crystal  symmetry  method  result
rock-salt strontium polonide  -  hybrid DFT (HSE06)  conventional cell volume 320.8 Å³; number of atoms in the cell 8
BiIn(BO$_{3}$)$_{2}$  R$\bar{3}$, no. 148  hybrid DFT (HSE06)  cell volume V (hexagonal axes) 350.7 Å³; number of atoms in the cell 30